Compound, Space group, Theory, Remark, Result
SrCuP, P63/mmc, r2SCANh, -, unit cell volume (Z = 2) 124.2 Å³; volume per atom 20.70 Å³
dithallium telluride, P3̄m1, r2SCAN+rVV10, -, unit cell volume 103.6 Å³; number of atoms in the cell 3; volume per atom 34.52 Å³
RaCd₂Sb₂, P3̄m1, r2SCAN-L, -, unit cell volume (Z = 1) 170.6 Å³
BaPtGaPbGe, Aem2, PET-OMAD-S (machine-learned potential), -, unit cell volume (Z = 4) 475.5 Å³
iron palladium, Pm3̄m, SevenNet-0 (machine-learned potential), not the ground state, unit cell volume 28.49 Å³; number of atoms in the cell 2
ytterbium oxide chloride, C2/m, rev-vdW-DF2, -, unit cell volume 218.0 Å³; number of formula units Z 4
Pt₃TlGa₂, P6/mmm, PBE, -, unit cell volume (6 atoms) 111.7 Å³; volume per atom 18.61 Å³
NaCrSe₂, P3̄m1, r2SCAN, -, unit cell volume (4 atoms) 83.19 Å³
Au₂Ga₂SeS₃, Cm, r2SCAN+D3(BJ), -, unit cell volume 381.6 Å³; number of formula units Z 2; volume per atom 23.85 Å³
Al2SbAs, P-4m2, PBE, -, unit cell volume 107.1 Å³; number of formula units Z 1; volume per atom 26.77 Å³
AuGaGeSe₄, C2, PET-MAD-S 1.6 (machine-learned potential), -, unit cell volume 348.7 Å³; number of formula units Z 2
MgCd₂ZnSe₄, I4̄, r2SCAN+D3(BJ), -, unit cell volume 417.7 Å³; number of formula units Z 2